Computed values

β-pyrochlore RbOs<sub>2</sub>O<sub>6</sub> was studied in a calculation of the electrons' pair interaction (RPA screening on LDA's bands), where its screened Coulomb interaction parameter μ equals 0.20.